Calculated properties

PBEsol run on (010) InGaPSb surface (Cm), 10.6 Å thick film finished: surface ionization energy = 4.87 eV
r2SCAN run on (001) BaTiS4 surface (C2/c), 8.3 Å thick film finished: surface ionization energy = 5.37 eV